Q: What does r²SCAN give for the nitrogen-silicon pair (N_O–Si_Hf) in monoclinic HfO2 (remark: some electrons of N_O–Si_Hf(-2) may be the host's own)?
A: The complex binding energy (positive means attraction) for N_O[-] + Si_Hf[-] → (N_O-Si_Hf)[2-] is -0.20 eV.